Simulation summary

[r2SCAN+rVV10 shifted to the HSE06 gap] orthorhombic C₈H₉IO₂ in Cmc2₁: E_onset (direct absorption, α = 1/μm) = 4.70 eV, calculated offset of the absorption onset above the band gap = 0.18 eV, E_onset (direct absorption, α = 10/μm) = 4.73 eV, coefficient of direct absorption for 589 nm light = 0.00 per μm, theoretical maximum power conversion efficiency of a 0.5 μm thick solar cell from direct absorption = 0.0 %